Computed values

| Compound | Symmetry | Case | Method | Remark | Result |
|---|---|---|---|---|---|
| C6H7Br2N | P21/c, #14 | - | r2SCAN+rVV10 | - | computed E_gap 2.85 eV |
| Ag2BGaSSe3 | P1, #1 | (001) in-plane biaxial strain of -1% | PBEsol+D3(BJ) | - | computed lowest direct band-gap energy E_dir 1.292 eV |
| CuH3O7STb | Pnma, #62 | - | r2SCAN+U | 4f levels left out | energy above the convex hull 0.0 meV/atom; volumetric mass density 4.46 g/cm3; net non-4f magnetic moment 1 μB per formula unit |
| Cl8CsH2Sb | P-1, #2 | native antimony interstitial (Sb_i) | r2SCAN+rVV10 with HSE06 band edges | further charges may be stable | unpaired-electron count n_unp at a net charge of +3 0.00; unpaired-electron count n_unp at a net charge of +2 1; unpaired-electron count n_unp at a net charge of +1 0.00; unpaired-electron count n_unp at a net charge of 0 1; unpaired-electron count n_unp at a net charge of -1 0.00 |
| NpI2Br2 | P2/m | - | r2SCAN+rVV10 shifted to the HSE06 gap | - | refractive index extrapolated to infinite wavelength 2.21; high-frequency dielectric constant ε_∞ 4.89; index of refraction at 589 nm 2.77; optical birefringence (λ → ∞) 0.541; double refraction for 589 nm light 1.460; direct-transition absorption onset at α = 1 × 10⁴ cm⁻¹ 1.87 eV |
| TmOI | P4/nmm | Se on I's site | r2SCAN+rVV10 with HSE06 band edges | - | photoluminescence linewidth at 300 K for recombination of a conduction-band electron with the defect in charge state 0 0.50 eV |
| S8V4W | P63/mmc, #194 | - | r2SCAN | - | tungsten electric field gradient (V_zz) -3.08 ×10²¹ V/m²; η of the EFG at W 0.56 |
| CeHf3O8 | P-1, #2 | cerium vacancy (V_Ce), Δμ at the growth limit of lowest defect ΔH_f | r2SCAN with HSE06 band edges | - | formation energy (charge -3, Fermi level at VBM) 11.30 eV; formation energy (charge -4, Fermi level at VBM) 13.13 eV |